Simulation summary

We ran LDA on NaMgSb (sodium magnesium antimonide) (F-43m, no. 216) (remark: doubtful) and found that its orientationally averaged electronic relative permittivity εr,∞ is 9.397 and its long-wavelength index of refraction (isotropic average) is 3.065.
We ran r2SCAN+D3(BJ)-ATM on Cs4Rb2OTe2 (C2/m, no. 12) and found that its orientationally averaged electronic relative permittivity εr,∞ is 3.967 and its long-wavelength index of refraction (isotropic average) is 1.992.
We ran r²SCAN on SrSiP2 (I-42d) and found that its orientationally averaged electronic relative permittivity εr,∞ is 8.498 and its long-wavelength index of refraction (isotropic average) is 2.915.
We ran r²SCAN on ZnAlGaO4 (zinc aluminum gallium oxide) (Imma, no. 74) and found that its orientationally averaged electronic relative permittivity εr,∞ is 3.526 and its long-wavelength index of refraction (isotropic average) is 1.878.
When ordered Sn0.75Ge0.25Se2 (C2, no. 5) is calculated with GGA-PBEsol (remark: doubtful), the orientationally averaged electronic relative permittivity εr,∞ is 8.267 and the long-wavelength index of refraction (isotropic average) is 2.875.
We ran GGA-PBEsol on RbInI2 (rubidium indium iodide) (C2/c, no. 15) and found that its orientationally averaged electronic relative permittivity εr,∞ is 4.848 and its long-wavelength index of refraction (isotropic average) is 2.202.
When MgCdZn2S4 (magnesium cadmium zinc sulfide) (P-42m, no. 111) is calculated with GGA-PBEsol, the orientationally averaged electronic relative permittivity εr,∞ is 5.612, the long-wavelength index of refraction (isotropic average) is 2.369 and the optical anisotropy Δn (ne − no) is 0.002.
When Ca2SnGeSe4 (P2/m, no. 10) is calculated with AK13, the orientationally averaged electronic relative permittivity εr,∞ is 8.277 and the long-wavelength index of refraction (isotropic average) is 2.877.
When CsKAuAs (cesium potassium gold arsenide) (P21/m, no. 11) (at 2 GPa) is calculated with GGA-PBEsol (remark: doubtful), the orientationally averaged electronic relative permittivity εr,∞ is 8.259 and the long-wavelength index of refraction (isotropic average) is 2.874.
We ran LDA+U on YScCu2O4 (P-3m1) and found that its orientationally averaged electronic relative permittivity εr,∞ is 4.771, its long-wavelength index of refraction (isotropic average) is 2.184 and its optical anisotropy Δn (ne − no) is -0.095.
We ran EV93 on FrCsAgGaF6 (F-43m, no. 216) and found that its orientationally averaged electronic relative permittivity εr,∞ is 2.548, its long-wavelength index of refraction (isotropic average) is 1.596 and its optical anisotropy Δn (ne − no) is 0.000.
We ran GGA-PBEsol on K2PtS2 (potassium platinum sulfide) (Cmc21, no. 36) and found that its orientationally averaged electronic relative permittivity εr,∞ is 5.417 and its long-wavelength index of refraction (isotropic average) is 2.328.
We ran r2SCAN+D3(BJ) on AgAlGeS4 (I-4, no. 82) and found that its orientationally averaged electronic relative permittivity εr,∞ is 5.626, its long-wavelength index of refraction (isotropic average) is 2.372 and its optical anisotropy Δn (ne − no) is -0.051.
When Rb4Pt2S2TeSe (Cm) is calculated with AK13, the orientationally averaged electronic relative permittivity εr,∞ is 4.739 and the long-wavelength index of refraction (isotropic average) is 2.177.
When KAgF6 (potassium silver fluoride) (R-3m, no. 166) (at 1.5 GPa) is calculated with GGA-PBEsol, the orientationally averaged electronic relative permittivity εr,∞ is 3.213 and the long-wavelength index of refraction (isotropic average) is 1.793.
When BaAcO2I (I4mm, no. 107) is calculated with r²SCAN, the orientationally averaged electronic relative permittivity εr,∞ is 3.917, the long-wavelength index of refraction (isotropic average) is 1.979 and the optical anisotropy Δn (ne − no) is -0.099.
When Sr2SiGeN4 (I-4, no. 82) is calculated with GGA-PBEsol, the orientationally averaged electronic relative permittivity εr,∞ is 5.482, the long-wavelength index of refraction (isotropic average) is 2.341 and the optical anisotropy Δn (ne − no) is -0.098.
When Ba3Ca3Sr2Ta4O18 (P-6, no. 174) is calculated with r2SCAN+D3(BJ), the orientationally averaged electronic relative permittivity εr,∞ is 3.583, the long-wavelength index of refraction (isotropic average) is 1.893 and the optical anisotropy Δn (ne − no) is -0.108.
When LaAg2InO4 (P-3m1) is calculated with GGA-PBEsol (remark: doubtful), the orientationally averaged electronic relative permittivity εr,∞ is 5.508 and the long-wavelength index of refraction (isotropic average) is 2.347.
When LiScTe2 (lithium scandium telluride) (R-3m, no. 166) is calculated with GGA-PBEsol (remark: doubtful), the orientationally averaged electronic relative permittivity εr,∞ is 11.74 and the long-wavelength index of refraction (isotropic average) is 3.426.
When MgHgCdS3 (magnesium mercury cadmium sulfide) (P3m1, no. 156) is calculated with GGA-PBEsol (remark: doubtful), the orientationally averaged electronic relative permittivity εr,∞ is 7.038 and the long-wavelength index of refraction (isotropic average) is 2.653.
When Ca4AsSbO (I4mm, no. 107) is calculated with GGA-PBEsol (remark: doubtful), the orientationally averaged electronic relative permittivity εr,∞ is 8.566, the average lattice thermal conductivity at room temperature is 3.308 W/m·K, the κL (⊥ c, 300 K) is 3.757 W/m·K, the lattice thermal conductivity in the c direction at room temperature is 2.409 W/m·K, the isotopically pure lattice thermal conductivity κ_pure at room temperature, averaged over x, y and z is 3.334 W/m·K and the long-wavelength index of refraction (isotropic average) is 2.927.
When BiPTe2I2 (Pm, no. 6) is calculated with N12 (remark: doubtful), the orientationally averaged electronic relative permittivity εr,∞ is 12.99 and the long-wavelength index of refraction (isotropic average) is 3.604.
We ran PBEsol+D3(BJ) on Sr2IrH5 (I4mm) (remark: doubtful) and found that its orientationally averaged electronic relative permittivity εr,∞ is 8.149 and its long-wavelength index of refraction (isotropic average) is 2.855.